Calculated properties

Within r2SCAN+U+rVV10, Rb2KTiBr6 (Pmmn) is found to have a formation energy relative to the convex hull of 38 meV atom⁻¹ and a density ρ of 3.38 g/cc.
Within hybrid DFT (HSE06), C22H27Cl2NPb (C2, no. 5) is found to have a calculated VBM–CBM gap of 5.17 eV.
Within r2SCAN+rVV10, FrNpBr6 (R-3m, no. 166) is found to have a density ρ of 5.19 g/cc.
Within DFT-PBEsol, In2GaP2As (I-4m2, no. 119) (+3% biaxial (001) strain at constant perpendicular cell length) is found to have a strain energy Es of 18.69 meV atom⁻¹ and an average in-plane stress (tensile positive) of 3.897 GPa.
A vacancy on the magnesium sublattice in MgZn3S4 (P-43m, no. 215) was studied in hybrid DFT (HSE06) (remark: further charges may be stable), where its (4+/2+) transition level above the valence band equals 0.08 eV, its (4+/2+) transition level below the conduction band equals 3.49 eV, its (2+/0) transition level above the valence band equals 0.90 eV, its (2+/0) transition level below the conduction band equals 2.67 eV, its (0/2-) transition level above the valence band equals 1.32 eV and its (0/2-) transition level below the conduction band equals 2.25 eV.
AuSn3As2 (Immm) was studied in DFT (r2SCAN), where its plasma frequency equals 6.55 eV, its root mean square (RMS) electron velocity on the Fermi surface equals 9.61 ×10⁵ m/s, its ρλ equals 11.7 ×10⁻¹⁶ Ω m², its minimum plasma energy ħω_p equals 5.99 eV, its maximum plasma energy ħω_p equals 7.48 eV and its figure of merit ρλ along the optimal transport axis equals 9.12 ×10⁻¹⁶ Ω m².
Within DFT (r2SCAN), Nb4ZnGeC2 (P-6m2, no. 187) is found to have a dNN(Nb–C) of 2.17 Å, a dNN(Nb–Ge) of 2.71 Å and a dNN(Nb–Zn) of 2.85 Å.
Within r2SCAN+rVV10, the (110) surface of CdIn2GeAs4 (I-42m, no. 121) (outermost layer As, subsurface 2 In, from the bulk band edges) is found to have a surface electron affinity χ of 4.85 eV.
CsNa3Hg4F12 (Im-3, no. 204) was studied in r2SCAN with spin–orbit coupling, where its electronic band gap at the r2SCAN+SOC level equals 1.58 eV.
Within DFT (r2SCAN), K2PtC2 (P-3m1, no. 164) is found to have a formation energy relative to the convex hull of 0.0 meV atom⁻¹, a cohesive energy of 4.70 eV/atom, a density ρ of 4.16 g/cc and a SOC-corrected formation energy of -0.158 eV/atom.
NiAsF (P2/m, no. 10) was studied in hybrid DFT (HSE06), where its calculated VBM–CBM gap equals 0.00 eV.
Zn (C2/m, no. 12) was studied in DFT (r2SCAN), where its unscreened Drude plasma energy equals 8.74 eV, its smallest eigenvalue of the unscreened plasma frequency tensor equals 8.12 eV, its ħω of the lowest plasmon equals 12.32 eV, its plasmonic figure of merit −ε′/ε″ at 633 nm equals 0.23, its percentage of solar radiation absorbed by an opaque slab equals 23 % and its T_vis of a 10 nm film equals 6 %. As measured, Zn (P63/mmc) has a plasma energy of 10 eV.
PdPtAu6 (P4/mmm, no. 123) was studied in DFT (r2SCAN), where its unscreened Drude plasma energy equals 6.97 eV, its ħω of the lowest plasmon equals 23.72 eV, its plasmonic figure of merit −ε′/ε″ at 633 nm equals 0.50, its percentage of solar radiation absorbed by an opaque slab equals 34 %, its T_vis of a 10 nm film equals 31 % and its width of the photon-energy range with hyperbolic dispersion equals 0.00 eV.
Within DFT (r2SCAN), BaSr3Sn4O12 (Pm, no. 6) is found to have a spontaneous polarization of 1.5 μC cm⁻², a switching energy barrier ΔE (upper limit) of 8.5 meV atom⁻¹, a polar double-well depth (upper bound) of 8.5 meV atom⁻¹, an upper limit of the intrinsic coercive field of 108 MV/cm and an energy difference ΔE (non-polar reference minus polar structure) of 8.5 meV atom⁻¹.
Bi2HfF11 (Ibam) was studied in DFT (r2SCAN), where its magnitude of the Hf quadrupole coupling constant equals 940 MHz and its highest Hf NQR frequency equals 192 MHz.
Within DFT (r2SCAN), Hf–Al–Zr–O glass (28.2 at.% Hf, 4.1 at.% Al, 1.7 at.% Zr and 66 at.% O) (remark: a learned potential made the glass) is found to have an εs of 19.889.